{"formula": "LaCsTe4", "sg": "P4/nbm, tetragonal", "xc": "r2SCANh", "magnetic moment [μB/formula unit]": 0.00}
{"formula": "AuIn2GaO5", "sg": "P63/mmc", "xc": "r²SCAN", "net magnetic moment [μB/formula unit]": 0.00}
{"formula": "ErCsO2", "sg": "R-3m, rhombohedral", "xc": "r2SCAN-L", "remark": "another spin order may be lower", "total magnetic moment [μB/formula unit]": 3.0}
{"formula": "Zr7As8", "sg": "Fm-3m, cubic", "xc": "r2SCAN+rVV10", "magnetic moment [μB per formula unit]": 0.00}
{"formula": "Pb3O4H2", "sg": "R3c, rhombohedral", "xc": "vdW-DF-cx", "magnetic moment per formula unit [μB]": 0.00}
{"formula": "MgTaNiIr", "sg": "F-43m", "xc": "r²SCAN", "total spin moment [μB/formula unit]": 0.00}
{"formula": "Ti2MnI6", "sg": "P-31m, trigonal", "xc": "r2SCAN+U+rVV10", "net magnetic moment [μB per formula unit]": 0.00}
{"formula": "full-Heusler AlFeCo2", "xc": "PBE+rVV10L", "magnetic moment [μB per formula unit]": 4.98}
{"formula": "ZnFe2Si", "sg": "P4/mmm, tetragonal", "xc": "MS1", "remark": "another spin order may be lower", "magnetic moment [μB/formula unit]": 1.04}
{"formula": "TiSr2O4", "sg": "P2_1/c, monoclinic", "xc": "r2SCANh", "total spin moment [μB per formula unit]": 0.00}
{"formula": "chalcopyrite FeCuS2", "xc": "HSEsol", "remark": "in its own antiferromagnetic order", "total spin moment per formula unit [μB]": 0.00}
{"formula": "KZnAl2P3", "sg": "Ama2", "xc": "r²SCAN", "total magnetic moment per formula unit [μB]": 0.00}